[DFT (r2SCAN)] CoC2N4H2 (Pnnm): electron DOS mass mde = 1.6 m0, conduction band effective density of states Nc at room temperature = 5e+19 cm^-3, gap to the next-higher conduction band in the same spin channel = 0.18 eV, energy separation to the opposite-spin conduction band minimum = 2.59 eV, hole effective mass mh* = 3.7 m0, hole DOS mass mdh = 2.9 m0
[r2SCAN+rVV10] neptunocene (C₁₆H₁₆Np): electron DOS mass mde = 20 m0, conduction band effective density of states Nc at room temperature = 2.3e+21 cm^-3, gap to the next-higher conduction band in the same spin channel = 0.00 eV, energy separation to the opposite-spin conduction band minimum = 0.60 eV, hole effective mass mh* = 4.6 m0, hole DOS mass mdh = 2.3 m0
[r2SCAN+rVV10] C₁₅H₁₁AsOS₂ (Cc, no. 9): electron DOS mass mde = 2.2 m0, conduction band effective density of states Nc at room temperature = 8.2e+19 cm^-3, energy separation to the next conduction band = 0.18 eV, hole effective mass mh* = 17 m0, hole DOS mass mdh = 15 m0, valence-band effective DOS at room temperature = 1.5e+21 cm^-3
[DFT (r2SCAN)] Ca₂GdOsO₆ (C2/m, no. 12): electron DOS mass mde = 1.9 m0, conduction band effective density of states Nc at room temperature = 6.8e+19 cm^-3, gap to the next-higher conduction band in the same spin channel = 0.28 eV, hole effective mass mh* = 3.8 m0, hole DOS mass mdh = 4.6 m0, valence-band effective DOS at room temperature = 2.4e+20 cm^-3
[DFT (r2SCAN)] NaIn(SeO₄)₂ (C2/m, no. 12): electron DOS mass mde = 0.53 m0, conduction band effective density of states Nc at room temperature = 9.6e+18 cm^-3, energy separation to the next conduction band = 1.78 eV, hole effective mass mh* = 2.9 m0, hole DOS mass mdh = 3.9 m0, valence-band effective DOS at room temperature = 1.9e+20 cm^-3
[r2SCAN+U+rVV10] InSn₂VCl₈ (P1̄, no. 2): electron DOS mass mde = 4.2 m0, conduction band effective density of states Nc at room temperature = 2.2e+20 cm^-3, gap to the next-higher conduction band in the same spin channel = 1.25 eV, energy separation to the opposite-spin conduction band minimum = 1.26 eV, hole effective mass mh* = 3.2 m0, hole DOS mass mdh = 5.0 m0
[r2SCAN+U] K₂Na₄Co₂O₅ (P4₂/mnm, no. 136): electron DOS mass mde = 0.67 m0, conduction band effective density of states Nc at room temperature = 1.4e+19 cm^-3, gap to the next-higher conduction band in the same spin channel = 0.49 eV, hole DOS mass mdh = 28 m0, valence-band effective DOS at room temperature = 3.6e+21 cm^-3, energy separation to the next valence band of the same spin = 0.00 eV
[r2SCAN+rVV10] RbTlAl₂Br₈ (R3̄, no. 148): electron DOS mass mde = 0.51 m0, conduction band effective density of states Nc at room temperature = 9e+18 cm^-3, energy separation to the next conduction band = 0.70 eV, hole effective mass mh* = 2.7 m0, hole DOS mass mdh = 6.8 m0, valence-band effective DOS at room temperature = 4.4e+20 cm^-3
[DFT (r2SCAN)] K₂PbF₄ (Pbam, no. 55): electron DOS mass mde = 1.7 m0, conduction band effective density of states Nc at room temperature = 5.5e+19 cm^-3, energy separation to the next conduction band = 0.00 eV, hole effective mass mh* = 4.7 m0, hole DOS mass mdh = 9.9 m0, valence-band effective DOS at room temperature = 7.9e+20 cm^-3
[DFT (r2SCAN)] AgCrZrS₄ (Cm, no. 8): electron DOS mass mde = 2.4 m0, conduction band effective density of states Nc at room temperature = 9.1e+19 cm^-3, gap to the next-higher conduction band in the same spin channel = 0.01 eV, hole effective mass mh* = 0.72 m0, hole DOS mass mdh = 0.96 m0, valence-band effective DOS at room temperature = 2.4e+19 cm^-3
[DFT (r2SCAN)] RbYTe₂O₈ (C2/c, no. 15): electron DOS mass mde = 0.52 m0, conduction band effective density of states Nc at room temperature = 9.5e+18 cm^-3, energy separation to the next conduction band = 1.16 eV, hole effective mass mh* = 7.1 m0, hole DOS mass mdh = 11 m0, valence-band effective DOS at room temperature = 8.8e+20 cm^-3
[DFT (r2SCAN)] Pu₂(CN₂)₃ (C2/m, no. 12): electron DOS mass mde = 7.9 m0, conduction band effective density of states Nc at room temperature = 5.6e+20 cm^-3, gap to the next-higher conduction band in the same spin channel = 0.04 eV, hole effective mass mh* = 3.0 m0, hole DOS mass mdh = 4.0 m0, valence-band effective DOS at room temperature = 2e+20 cm^-3
[DFT (r2SCAN)] Ag₂Be₂F₇ (C2/m, no. 12): electron DOS mass mde = 14 m0, conduction band effective density of states Nc at room temperature = 1.3e+21 cm^-3, gap to the next-higher conduction band in the same spin channel = 3.49 eV, hole effective mass mh* = 8.6 m0, hole DOS mass mdh = 15 m0, valence-band effective DOS at room temperature = 1.5e+21 cm^-3
[r2SCAN+rVV10] C₆H₄ClN₃O₄ (P2₁, no. 4): electron DOS mass mde = 12 m0, conduction band effective density of states Nc at room temperature = 1.1e+21 cm^-3, energy separation to the next conduction band = 0.00 eV, hole effective mass mh* = 5.2 m0, hole DOS mass mdh = 9.2 m0, valence-band effective DOS at room temperature = 7e+20 cm^-3
[r2SCAN+rVV10] KAg₂YCl₆ (R3, no. 146): electron DOS mass mde = 0.45 m0, conduction band effective density of states Nc at room temperature = 7.6e+18 cm^-3, energy separation to the next conduction band = 0.96 eV, hole effective mass mh* = 1.8 m0, hole DOS mass mdh = 7.6 m0, valence-band effective DOS at room temperature = 5.3e+20 cm^-3
[r2SCAN+U+rVV10] CsHgMoCl₆ (P312, no. 149): electron DOS mass mde = 1.4 m0, conduction band effective density of states Nc at room temperature = 4.3e+19 cm^-3, gap to the next-higher conduction band in the same spin channel = 0.18 eV, hole effective mass mh* = 6.8 m0, hole DOS mass mdh = 9.1 m0, valence-band effective DOS at room temperature = 6.9e+20 cm^-3
[DFT (r2SCAN)] Li₂MnRhO₆ (C2, no. 5): electron DOS mass mde = 5.8 m0, conduction band effective density of states Nc at room temperature = 3.5e+20 cm^-3, gap to the next-higher conduction band in the same spin channel = 0.20 eV, hole effective mass mh* = 2.3 m0, hole DOS mass mdh = 4.7 m0, valence-band effective DOS at room temperature = 2.6e+20 cm^-3
[DFT (r2SCAN)] NaIn₂SbO₆ (R3, no. 146): electron DOS mass mde = 0.26 m0, conduction band effective density of states Nc at room temperature = 3.4e+18 cm^-3, energy separation to the next conduction band = 4.40 eV, hole effective mass mh* = 5.5 m0, hole DOS mass mdh = 15 m0, valence-band effective DOS at room temperature = 1.4e+21 cm^-3
[DFT (r2SCAN)] CuScOSe (P222₁, no. 17): electron DOS mass mde = 2.5 m0, conduction band effective density of states Nc at room temperature = 9.8e+19 cm^-3, energy separation to the next conduction band = 0.00 eV, hole effective mass mh* = 1.2 m0, hole DOS mass mdh = 2.2 m0, valence-band effective DOS at room temperature = 8.5e+19 cm^-3
[r2SCAN+rVV10] C₁₀H₆Cl₆CoN₂ (P4̄b2, no. 117): electron DOS mass mde = 19 m0, conduction band effective density of states Nc at room temperature = 2.1e+21 cm^-3, gap to the next-higher conduction band in the same spin channel = 0.00 eV, hole effective mass mh* = 30 m0, hole DOS mass mdh = 15 m0, valence-band effective DOS at room temperature = 1.5e+21 cm^-3
[DFT (r2SCAN)] KCu₂F₅ (C2/c, no. 15): electron DOS mass mde = 13 m0, conduction band effective density of states Nc at room temperature = 1.2e+21 cm^-3, gap to the next-higher conduction band in the same spin channel = 0.05 eV, hole effective mass mh* = 18 m0, hole DOS mass mdh = 14 m0, valence-band effective DOS at room temperature = 1.3e+21 cm^-3
[r2SCAN+rVV10] C₂₄H₁₄N₂ (P2₁, no. 4): electron DOS mass mde = 8.3 m0, conduction band effective density of states Nc at room temperature = 6e+20 cm^-3, energy separation to the next conduction band = 0.00 eV, hole effective mass mh* = 14 m0, hole DOS mass mdh = 6.5 m0, valence-band effective DOS at room temperature = 4.2e+20 cm^-3
[r2SCAN+U] Rb₂U₃MoO₁₂ (C2/m, no. 12): electron DOS mass mde = 4.5 m0, conduction band effective density of states Nc at room temperature = 2.4e+20 cm^-3, gap to the next-higher conduction band in the same spin channel = 0.06 eV, energy separation to the opposite-spin conduction band minimum = 0.11 eV, hole effective mass mh* = 2.0 m0, hole DOS mass mdh = 1.2 m0
[r2SCAN+rVV10] SrCa2As2 (P-3m1): electron DOS mass mde = 1.7 m0, conduction band effective density of states Nc at room temperature = 5.4e+19 cm^-3, energy separation to the next conduction band = 0.95 eV, hole effective mass mh* = 0.92 m0, hole DOS mass mdh = 1.5 m0, valence-band effective DOS at room temperature = 4.5e+19 cm^-3